Simulation summary

Cu5SbCl12 in C2/m by r2SCAN+rVV10 -> net magnetic moment 0.00 μB/formula unit
AlCdPS in Pmn2₁, no. 31 by r2SCANh -> net magnetisation per formula unit 0.00 Bohr magnetons
HgTe₃Tl₄ in I4/mcm, no. 140 by r2SCAN+rVV10 -> total magnetic moment 0.00 μB/formula unit
Al₆B₄Co₂O₁₇ in Cm, no. 8 by PBE+U -> net magnetic moment 0.00 μB/formula unit
HfV2O6 in C2/m by HSE06 (remark: other calculations of this phase find no net moment) -> net magnetisation per formula unit 2.00 Bohr magnetons
rubicline (AlO₈RbSi₃) by r2SCAN+rVV10 -> total magnetic moment 0.00 μB per formula unit
LuSiZn in I4̄m2, no. 119 by r2SCAN -> magnetic moment 0.00 μB/formula unit
As₄Mg₇Se₆Zr₃ in R3m, no. 160 by r2SCAN+rVV10 -> magnetic moment 0.00 μB per formula unit
Ag₃La₂RbTe₈ in Cm, no. 8 by r2SCAN+rVV10 -> magnetic moment 0.00 μB/formula unit
CoCrIr₂ in P4/mmm, no. 123 by r2SCAN (remark: doubtful) -> net magnetisation per formula unit 0.18 Bohr magnetons
BaNiS₃Sc in P1̄, no. 2 by r2SCAN -> net magnetic moment 0.00 μB/formula unit
Cr₄Ge₆Ir₇ in Im3̄m, no. 229 by PBE (remark: another spin order may be lower) -> total magnetic moment per formula unit 13.62 μB
Ca2Ag2MnNi7 in Pm by HSE06 (remark: another spin order may be lower) -> total magnetic moment per formula unit 9.28 μB
YAB (yttrium aluminium borate) in R32, no. 155 by r2SCAN -> net magnetic moment 0.00 μB/formula unit
AlBaNi₂ in Pmmn, no. 59 by r2SCAN -> total magnetic moment 0.00 μB per formula unit
Bi₂O₈OsRu in P1̄, no. 2 by r2SCAN -> magnetic moment per formula unit 0.00 μB
AlIr₂Lu₆ in Immm, no. 71 by r2SCAN -> magnetic moment per formula unit 0.00 μB
CoCuF₆Li in Pc, no. 7 by r2SCAN -> total magnetic moment 0.00 μB/formula unit
B₃Mo₃Ni in Cmcm, no. 63 by PBE -> net magnetic moment 0.00 μB per formula unit
Er3PbB in Pm-3m by PBEsol (remark: another spin order may be lower) -> net moment per formula unit 8.22 μB
Co2BPSe6 in P21/c by r2SCAN+rVV10 -> magnetic moment 0.00 μB/formula unit
K2LiIrO6 in Fm-3m by r2SCAN -> total magnetic moment per formula unit 0.00 μB
LaY2O3(OH)Se in R-3m by r2SCAN+rVV10 -> magnetic moment 0.00 μB/formula unit
Np₂O₇Tl₂ in C2/m, no. 12 by r2SCAN+U -> net moment per formula unit 0.00 μB